Simulation summary

1. Ge1 O4 Zr1 (space group Cmmm), +3% (001) biaxial strain: GAM low-frequency dielectric constant 55
2. K2FeF5 (space group C2/m): r2SCAN+U and HSE06 low-frequency dielectric constant 7